InTlBi2 [I-42d] / HSEsol / conventional cell volume: 609.3 Å³ / number of atoms in the cell: 16
phi-In2Ag [I4/mcm] / PET-MAD-S 1.6 (machine-learned potential) / conventional cell volume (12 atoms): 270.2 Å³
orthorhombic Al4NiTi [F222] / MEAM (force field) / conventional cell volume (24 atoms): 370.7 Å³
trigonal Sn3TiS4Se4 [P3m1] / PBE+D3(BJ) / conventional cell volume (12 atoms): 278.0 Å³ / volume per atom: 23.17 Å³
monoclinic Al2TaZr3C2 [Cm] / DFT (PBEsol) / conventional cell volume: 516.3 Å³ / number of atoms in the cell: 32 / volume per atom: 16.14 Å³
hexagonal Al3CoNb3Si2 [P-62m] / DFT-LDA / conventional cell volume: 127.8 Å³ / number of formula units Z: 1
tetragonal Ga3CuAs2Te2 [P-4m2] / DFT-LDA / conventional cell volume: 192.5 Å³ / number of formula units Z: 1
tetragonal Pd8Ba4PN3Sb4 [I4mm] / DFT (PBEsol) / conventional cell volume (Z = 2): 844.0 Å³